At the r²SCAN level, orthorhombic ZnGa$_{4}$ intermetallic (space group Fmmm) shows a unit cell volume (20 atoms) of 350.4 Å³. At the GGA-PBEsol level, rhombohedral lithium zirconium tungsten oxide (Li$_{2}$ZrWO$_{6}$) (space group R3) shows a unit cell volume (hexagonal axes) of 319.1 Å³, a number of formula units Z of 3 and a volume per atom of 10.64 Å³. At the GGA-PBEsol level, cubic Ca$_{2}$AgIn intermetallic (space group Fm$\bar{3}$m) shows a unit cell volume (16 atoms) of 412.8 Å³. According to PET-OMat-S (machine-learned potential), rhombohedral C$_{3}$GeSi$_{6}$ (space group R3m) has a unit cell volume (hexagonal axes, Z = 3) of 426.4 Å³. According to GGA-PBEsol, orthorhombic yttrium tantalum oxide (Y$_{3}$TaO$_{7}$) (space group Cmme) has a unit cell volume (44 atoms) of 558.7 Å³. At the GGA-PBEsol level, Ti3WAu2 (space group P4/mmm) shows a unit cell volume of 97.65 Å³ and a number of atoms in the cell of 6. According to PET-OMat-S (machine-learned potential), Au2CdGeS4 (space group Pmn21) has a unit cell volume (Z = 2) of 402.2 Å³. According to PET-OMat-S (machine-learned potential), RuIrCo (space group Pmm2) has a unit cell volume of 78.37 Å³ and a number of formula units Z of 2. According to r²SCANh, Li2Ti6O13 (space group C2/m) has a unit cell volume of 515.8 Å³ and a number of formula units Z of 2. At the HSE level, trigonal magnesium cadmium zinc sulfide (Mg$_{2}$CdZnS$_{4}$) (space group P3m1) shows a unit cell volume (16 atoms) of 362.4 Å³. According to HSE, cubic AuLi$_{2}$Zn intermetallic (space group F$\bar{4}$3m) has a unit cell volume of 239.8 Å³ and a number of atoms in the cell of 16. At the r²SCAN level, hexagonal tungsten molybdenum nitride (WMo$_{4}$N$_{3}$) (space group P$\bar{6}$m2) shows a unit cell volume (8 atoms) of 92.16 Å³ and a volume per atom of 11.52 Å³.